We ran HSE06 on a Ti(La) center (8-fold site) in monoclinic La2O5Si (P2_1/c) (on 1 of 8 sublattice sites) (remark: doubtful: the result may have an error that comes from the set-up or the analysis) and found that its mean distance from the doped site to its 8 nearest neighbours is 2.409 Å.